1. InP: the RPA on formation and cohesion (on r2SCAN's orbitals) RPA cohesive energy 3.22 eV per atom; vs experiment: cohesive energy = 3.36 eV per atom (atomisation enthalpy)